Simulation summary

| compound | symmetry | functional | absorption of a small sphere in water (400 to 700 nm) [μm²/μm³] | absorption of a small sphere in water (700 to 1350 nm) [μm²/μm³] |
|---|---|---|---|---|
| tetragonal La2PdPt4Si3 | P-4m2, tetragonal | r²SCAN | 20 | 7.3 |
| orthorhombic SrMgN | Cmcm, orthorhombic | r2SCAN+rVV10 | 13 | 30 |
| tetragonal Ba2IrGaN | P4/mmm, tetragonal | r2SCAN+rVV10 | 28 | 7.0 |
| tetragonal Ba2Zn5Ga3 | P-4m2, tetragonal | r²SCAN | 17 | 5.7 |
| rhombohedral YPdPtZn | R3m, rhombohedral | r²SCAN | 21 | 5.3 |
| rhombohedral Sc2Zn17 | R-3m, rhombohedral | r²SCAN | 8.9 | 4.6 |
| rhombohedral SrNi2In | R3m, rhombohedral | r²SCAN | 20 | 5.0 |
| cubic Ba2InTiO6 | Fm-3m, cubic | r²SCAN | 1.2 | 14 |
| tetragonal Pd3Bi | I4/mmm, tetragonal | r²SCAN | 17 | 4.8 |
| tetragonal YCuBi2 | P4/nmm, tetragonal | r2SCAN+rVV10 | 12 | 5.3 |
| orthorhombic Rh2Ge | Pnma, orthorhombic | r²SCAN | 15 | 3.8 |
| tetragonal BaZnGa3 | I4mm, tetragonal | r²SCAN | 13 | 6.2 |
| orthorhombic CaMg2Cu | Cmcm, orthorhombic | r²SCAN | 20 | 4.0 |
| monoclinic Ca3Pd4Al7 | C2/m, monoclinic | r²SCAN | 21 | 4.1 |
| hexagonal Sc2MnAl3 | P6_3/mmc, hexagonal | r²SCAN | 17 | 5.1 |
| orthorhombic SrAcPd2 | Amm2, orthorhombic | r²SCAN | 20 | 8.1 |
| tetragonal La2Ni3PtAs4 | P-4m2, tetragonal | r²SCAN | 17 | 7.1 |
| Co2N | Pnnm | r²SCAN | 15 | 3.5 |
| cubic NbWCrMn | F-43m, cubic | r²SCAN | 8.3 | 2.2 |
| monoclinic BaPt2SnBi | P2_1/m, monoclinic | r2SCAN+rVV10 | 23 | 5.5 |
| monoclinic SrInSi | C2/m, monoclinic | r²SCAN | 18 | 8.1 |
| tetragonal CaPt2Zn4 | P4_2/mnm, tetragonal | r²SCAN | 20 | 5.6 |
| orthorhombic LiNi3Ge | Cmcm, orthorhombic | r²SCAN | 21 | 5.5 |
| MoPd2Au | P4/mmm | r²SCAN | 11 | 4.1 |